Computed values

crystal & space group & system & method & remark & result \\
\hline
W4AlGe & I422 & on the lattice of Ta4AlGe & hybrid DFT (HSE06) & - & lowest zone-center optical phonon frequency (negative if imaginary) 57.28 1/cm \\
Cs2MgI4 & I4/mmm & - & BLYP & - & lowest zone-center optical phonon frequency (negative if imaginary) -25.14 1/cm; direction-averaged optical dielectric constant 3.127; long-wavelength index of refraction (isotropic average) 1.768; birefringence Δn (ne − no) -0.041 \\
Na2SrPbCl6 & R3 & lattice fixed to that of Na2SrPbBr6 & DFT (r2SCAN) & - & lowest zone-center optical phonon frequency (negative if imaginary) 53.35 1/cm; direction-averaged optical dielectric constant 2.627; long-wavelength index of refraction (isotropic average) 1.621; birefringence Δn (ne − no) 0.003 \\
alpha-nitrogen (N) & - & at 2 GPa & MACE-MPA-0+D3(BJ) (machine-learned potential) & doubtful: the result may have an error that comes from the set-up or the analysis & lowest zone-center optical phonon frequency (negative if imaginary) 46.78 1/cm \\
Mg3Al2O6 & R3m & - & DFT-PBEsol & - & lowest zone-center optical phonon frequency (negative if imaginary) 80.53 1/cm; direction-averaged optical dielectric constant 3.195; long-wavelength index of refraction (isotropic average) 1.787; birefringence Δn (ne − no) -0.022 \\
GaGeP & P3m1 & - & DFT-PBEsol & - & lowest zone-center optical phonon frequency (negative if imaginary) 60.56 1/cm \\
VNb & Fd-3m & - & DFT-PBEsol & - & lowest zone-center optical phonon frequency (negative if imaginary) 185.8 1/cm \\
SrAg2Y & Fm-3m & - & DFT (LDA) & - & lowest zone-center optical phonon frequency (negative if imaginary) 64.14 1/cm \\
Zn3Ga2 & P-3m1 & - & DFT-PBEsol & - & lowest zone-center optical phonon frequency (negative if imaginary) 68.81 1/cm \\
SrHg2Ge2 & I4/mmm & lattice fixed to that of SrHg2In2 & DFT-PBEsol & - & lowest zone-center optical phonon frequency (negative if imaginary) -46.75 1/cm \\
CdIn2SiO6 & R3 & - & DFT-PBEsol & - & lowest zone-center optical phonon frequency (negative if imaginary) 97.82 1/cm; direction-averaged optical dielectric constant 4.735; long-wavelength index of refraction (isotropic average) 2.176; birefringence Δn (ne − no) -0.061 \\
NbGa & Cmcm & - & hybrid DFT (HSE06) & - & lowest zone-center optical phonon frequency (negative if imaginary) 89.63 1/cm \\
D022 vanadium trialuminide & - & -0.5% biaxial strain parallel to (110) & hybrid DFT (HSE06) & - & lowest zone-center optical phonon frequency (negative if imaginary) 230.7 1/cm \\
CaZn2PBr3 & Pm & - & DFT (LDA) & - & lowest zone-center optical phonon frequency (negative if imaginary) 44.32 1/cm \\
Ca2GaSbO6 & C2/m & - & DFT-PBEsol & - & lowest zone-center optical phonon frequency (negative if imaginary) 81.44 1/cm; direction-averaged optical dielectric constant 4.358; long-wavelength index of refraction (isotropic average) 2.087 \\
CdSiN2 & I-42d & +2.4% biaxial strain parallel to (001) & DFT (LDA) & - & lowest zone-center optical phonon frequency (negative if imaginary) 121.8 1/cm; direction-averaged optical dielectric constant 5.818; long-wavelength index of refraction (isotropic average) 2.412; birefringence Δn (ne − no) -0.076 \\
Sn2CGe & Fmm2 & - & SevenNet-0 (machine-learned potential) & - & lowest zone-center optical phonon frequency (negative if imaginary) 54.40 1/cm \\
BiHBr2 & P63/mmc & - & HSE06+D3 & - & lowest zone-center optical phonon frequency (negative if imaginary) -98.15 1/cm \\
TaF3Cl & Pm-3m & - & DFT-PBEsol & - & lowest zone-center optical phonon frequency (negative if imaginary) -102.8 1/cm \\
Li2H6PtO6 & P-3 & - & HSE06+D3 & - & lowest zone-center optical phonon frequency (negative if imaginary) 159.8 1/cm \\
Zr4In2BC & P-3m1 & - & MACE-MPA-0 (machine-learned potential) & - & lowest zone-center optical phonon frequency (negative if imaginary) 55.25 1/cm \\
CsRbK2OI2 & I4mm & - & DFT (r2SCAN) & - & lowest zone-center optical phonon frequency (negative if imaginary) 33.31 1/cm \\
rocksalt columbium carbide & Fm-3m & +2.25% [111] uniaxial strain, lateral dimensions fixed & MEAM (force field) & - & lowest zone-center optical phonon frequency (negative if imaginary) 507.1 1/cm \\
Rb6OTe2 & Fm-3m & - & MACE-MPA-0 (machine-learned potential) & - & lowest zone-center optical phonon frequency (negative if imaginary) -28.49 1/cm \\
ordered Sc0.75Al0.25N & C2/m & - & DFT-PBEsol & - & lowest zone-center optical phonon frequency (negative if imaginary) 200.3 1/cm; direction-averaged lattice contribution to the thermal conductivity at 300 K 15.80 W/(m·K); isotopically pure lattice thermal conductivity κ_pure at 300 K, averaged over x, y and z 15.80 W/(m·K) \\
ScPd2Si2 & I4/mmm & - & HISS & - & lowest zone-center optical phonon frequency (negative if imaginary) 81.45 1/cm \\
Cs2CaCl2I2 & I4/mmm & - & MACE-MPA-0 (machine-learned potential) & - & lowest zone-center optical phonon frequency (negative if imaginary) 27.29 1/cm \\
Zr2Ni2Sn & Cmmm & - & HISS & - & lowest zone-center optical phonon frequency (negative if imaginary) 95.43 1/cm \\
Ba2Mg3Ag & R-3m & - & DFT-PBEsol & - & lowest zone-center optical phonon frequency (negative if imaginary) 51.01 1/cm \\
ordered Cd0.25Zn0.75Se0.25Te0.75 & Amm2 & +0.5% biaxial strain parallel to (010) & DFT (r2SCAN) & - & lowest zone-center optical phonon frequency (negative if imaginary) 39.66 1/cm; direction-averaged optical dielectric constant 7.515; long-wavelength index of refraction (isotropic average) 2.741 \\
ordered CsK0.5Rb0.5PtC2 & Cm & (010)-plane biaxial strain: -3%, cell clamped out of plane & PET-OMat-S (machine-learned potential) & - & lowest zone-center optical phonon frequency (negative if imaginary) -25.18 1/cm \\
La2SrIn & P4/mmm & - & DFT-PBEsol & - & lowest zone-center optical phonon frequency (negative if imaginary) 66.50 1/cm \\